First-principles data

DFT (PBEsol) run on Hg7Al in Fm-3m finished: conventional cell volume (32 atoms) = 710.5 Å³, volume per atom = 22.20 Å³
DFT (r2SCAN) run on NaAgGeS3 in P21 finished: conventional cell volume = 283.8 Å³, number of atoms in the cell = 12
DFT (PBEsol) run on ScCu3AlO6 in R3m finished: conventional cell volume (hexagonal axes) = 359.3 Å³, number of formula units Z = 3
DFT (r2SCAN) run on Ta3Ni in P4/mmm finished: conventional cell volume (4 atoms) = 64.61 Å³, volume per atom = 16.15 Å³